DFT results

compound; space group; functional; remark; result
Sc3Se5; C2/m; r2SCAN+rVV10; -; "mass density 4.57 g/cm³; decomposition energy ΔEd (compound minus competing phases) 55 meV/atom; atomisation energy per atom 5.07 eV atom⁻¹"
Li8GeO6; P63cm; r²SCAN; -; "mass density 2.69 g/cm³; decomposition energy ΔEd (compound minus competing phases) 4 meV/atom; atomisation energy per atom 4.31 eV atom⁻¹"
AgAu3Sc4O8 (silver gold scandium oxide); P2/m; r²SCAN; -; "mass density 7.58 g/cm³; decomposition energy ΔEd (compound minus competing phases) 9 meV/atom; atomisation energy per atom 5.69 eV atom⁻¹"
Sc3AuN (scandium gold nitride); Imma; r²SCAN; -; "mass density 6.82 g/cm³; decomposition energy ΔEd (compound minus competing phases) -31 meV/atom; atomisation energy per atom 5.39 eV atom⁻¹; Fermi-level density of states 0.73 per eV per atom"
VTeF; Cmmm; r2SCAN+rVV10; -; "mass density 5.91 g/cm³; decomposition energy ΔEd (compound minus competing phases) 153 meV/atom; atomisation energy per atom 4.42 eV atom⁻¹; Fermi-level density of states 0.30 per eV per atom"
amorphous Ni0.6N0.22Si0.09W0.09; -; r²SCAN; a learned potential made the glass; ρ 8.63 g/cm³
amorphous Sn0.33Zn0.3Al0.23Hf0.14Ox; -; r2SCAN+rVV10; a learned potential made the glass; "ρ 6.166 g/cm³; Young's modulus E 127 GPa; average cation coordination number 5.19; average bond length 2.002 angstrom; ΔE_form -2.34 eV atom⁻¹"
Al2GeS; I-42d; r²SCAN; -; "mass density 3.01 g/cm³; decomposition energy ΔEd (compound minus competing phases) 41 meV/atom; atomisation energy per atom 4.01 eV atom⁻¹"
SiTeS; P-1; r2SCAN+D4; -; "mass density 3.48 g/cm³; decomposition energy ΔEd (compound minus competing phases) 27 meV/atom"
amorphous Ni64Al20P16; -; r²SCAN; a learned potential made the glass; ρ 6.93 g/cm³
Sc3AsN; Cmcm; r²SCAN; -; "mass density 4.52 g/cm³; decomposition energy ΔEd (compound minus competing phases) 42 meV/atom; atomisation energy per atom 5.45 eV atom⁻¹; Fermi-level density of states 0.62 per eV per atom"
Ca5NbN5 (calcium niobium nitride); Pbcm; r²SCAN; -; "mass density 3.38 g/cm³; decomposition energy ΔEd (compound minus competing phases) -67 meV/atom; atomisation energy per atom 4.98 eV atom⁻¹"